| Formula | Symmetry | Case | Functional | min(E_T − E_V, E_C − E_T) for the deepest defect level in DD-RSH-CAM [eV] |
|---|---|---|---|---|
| CdGaON | Pca21, no. 29 | Na_{Cd} center | the study of a defect in DD-RSH-CAM (with r2SCAN's lattice and size correction) | 0.66 |